With r²SCAN, we obtain for zircon-type NbBO₄ a mean Nb on-site force constant of 527 N/m, a mean B on-site force constant of 436 N/m and a mean O on-site force constant of 335 N/m.